Simulation summary

Calculations on Ag2Cu3 (P4/mmm) with HSE06 hybrid DFT yield a DOS within ~0.2 eV of E$_F$ of 0.237 states/eV per atom.